Calculated properties

- Ga2Te2Se [Cc]: r2SCAN+rVV10 minimum gallium–selenium bond distance d_min 2.35 Å, minimum gallium–tellurium bond distance d_min 2.64 Å
- AuNbS2 (gold niobium sulfide) [P6_3/mmc]: r²SCAN minimum gold–sulfur bond distance d_min 2.32 Å, minimum niobium–sulfur bond distance d_min 2.47 Å